First-principles data

compound	space group	case	method	result
Ag2 Cd1 S4 Si1	I-42m, No. 121	-	r2SCAN + SOC	undoped conductivity σ divided by scattering time τ at 900 K 0.0014 ×10¹⁸ per Ω m s
ordered AuIn₀.₅Al₀.₅Te₂	I-4, No. 82	-	r2SCAN+rVV10	mean atomic volume 31.1 Å³/atom
K4BaP2S8	Ibam	-	r2SCAN+rVV10	me* 2.90 mₑ
Al3 Ca2 Pd2	C2/m, No. 12	-	DFT (r2SCAN)	first-neighbor distance r(Pd–Al) 2.56 Å; first-neighbor distance r(Ca–Pd) 2.92 Å
ScInSeTe2	R-3m	-	HSE06+D3(BJ)	calculated band gap 0.00 eV
ordered Hf₀.₂₅Zr₀.₇₅O₂	P1, No. 1	(001) plane strained biaxially by +1.5%	HSE06@PBE	calculated minimum direct band gap 6.021 eV
Ge7 P12 Sr1	R-3, No. 148	at T = 300 K	DFT (r2SCAN)	lattice thermal conductivity 0.93 W/mK; isotopically pure lattice thermal conductivity 0.95 W/mK; lattice thermal conductivity at a grain size of 100 nm 0.88 W/mK; lattice contribution to the thermal diffusivity 0.55 mm²/s; isochoric volumetric heat capacity 1.69 MJ/(m³ K); anharmonic phonon linewidth as a percentage of phonon frequency (weighted by heat capacity) 4.6
Au6 Ca1 Zn6	P6/mmm, No. 191	-	DFT (r2SCAN)	Fermi-level DOS projected onto Ca 3d orbitals (per eV per Ca atom) 0.42; Fermi-level DOS projected onto Au 5d orbitals (per eV per Au atom) 0.056; Fermi-level DOS projected onto Zn 3d orbitals (per eV per Zn atom) 0.007